Calculated properties

formula; symmetry; method; remark; result
SnGe7; I-42m; GFN1-xTB (tight binding); -; "unit cell volume 308.9 Å³; number of formula units Z 2"
BiTaO4 (bismuth orthotantalate); P2/c; HSE06 hybrid DFT; -; "unit cell volume (12 atoms) 159.7 Å³; volume per atom 13.31 Å³"
Ga2In2P3As; Fmm2; GFN1-xTB (tight binding); -; "unit cell volume 773.9 Å³; number of formula units Z 4"
TaSi2 (tantalum disilicide); I4/mmm; GGA-PBE; -; unit cell volume (6 atoms) 88.18 Å³
CoInSb; F-43m; OFR2; -; unit cell volume (Z = 4) 229.0 Å³
K (potassium metal); Im-3m; DFT-LDA; -; "unit cell volume (2 atoms) 127.1 Å³; volume per atom 63.57 Å³"
Ti4AsSb2Bi; P2/m; MACE-MPA-0 (machine-learned potential); -; "unit cell volume (Z = 1) 167.2 Å³; volume per atom 20.90 Å³"
niobium iron antimonide half-Heusler; -; vdW-DF2; -; "unit cell volume 227.5 Å³; number of formula units Z 4"
CuPd6Rh; P4/mmm; r2SCAN meta-GGA; -; unit cell volume (Z = 1) 115.8 Å³
LaZrPd2; P4/mmm; r2SCAN meta-GGA; -; "unit cell volume 86.12 Å³; number of atoms in the cell 4"
Os2RbO6; Fd-3m; optB86b-vdW; -; "unit cell volume 1046 Å³; number of atoms in the cell 72; volume per atom 14.53 Å³"
SnZn2SiSb4; I-4; PET-MAD-S 1.6 (machine-learned potential); -; "unit cell volume 470.1 Å³; number of atoms in the cell 16"
Pb2BiNbO6; P4/mmm; mBEEF; -; "unit cell volume 152.7 Å³; number of atoms in the cell 10"
SnTaZr; P4/nmm; r2SCAN meta-GGA; -; "unit cell volume 126.9 Å³; number of formula units Z 2"
Mn9Nb2Ta; R-3m; r2SCAN meta-GGA; -; "unit cell volume (hexagonal axes) 513.4 Å³; number of atoms in the cell 36"
Sn3HfS4Se4; Cm; HSE06+D3; -; unit cell volume (24 atoms) 603.1 Å³
Al3NiPtPdZr3; P-6; GGA-PBEsol; -; "unit cell volume (Z = 1) 151.1 Å³; volume per atom 16.79 Å³"
Fe2MgO3; C2/m; GGA-PBEsol; -; "unit cell volume 227.1 Å³; number of atoms in the cell 24; volume per atom 9.461 Å³"
NaLa2RuO6; C2/m; HSE06 hybrid DFT; not the ground state; "unit cell volume (20 atoms) 264.6 Å³; volume per atom 13.23 Å³"
LiNaSiF6; P321; r2SCAN meta-GGA; -; "unit cell volume 298.6 Å³; number of atoms in the cell 27"
gamma-nickel(II) orthosilicate; -; r2SCAN+U; -; "unit cell volume (Z = 8) 523.0 Å³; volume per atom 9.340 Å³"
W2CuPt; Pmmm; HSE06 hybrid DFT; -; "unit cell volume 58.06 Å³; number of atoms in the cell 4"
AlAgNiZr; P-3m1; r2SCAN meta-GGA; -; "unit cell volume (8 atoms) 132.1 Å³; volume per atom 16.51 Å³"
SnLa2O5; Pbam; r2SCAN meta-GGA; -; "unit cell volume 217.9 Å³; number of formula units Z 2; volume per atom 13.62 Å³"
ZrCoSi; P4/nmm; MACE-MPA-0 (machine-learned potential); -; "unit cell volume 90.43 Å³; number of atoms in the cell 6"
Cs4SeCl2; Cmmm; r2SCAN+rVV10; -; "unit cell volume (Z = 2) 675.9 Å³; volume per atom 48.28 Å³"
rock-salt lanthanum monoantimonide; Fm-3m; GGA-PBE; -; unit cell volume (Z = 4) 280.8 Å³
Zr3CN2; C2/m; GGA-PBEsol; -; unit cell volume (Z = 4) 291.2 Å³
CaO2; Immm; SCAN; -; unit cell volume (6 atoms) 76.02 Å³
PbScNa; Pnma; r2SCAN meta-GGA; -; "unit cell volume (12 atoms) 339.1 Å³; volume per atom 28.26 Å³"
TlVO3 (thallium(I) metavanadate); R-3; PET-OMat-S (machine-learned potential); -; unit cell volume (hexagonal axes, Z = 6) 748.9 Å³
CrVN2; P4/mmm; GGA-PBEsol; doubtful; "unit cell volume 33.86 Å³; number of formula units Z 1"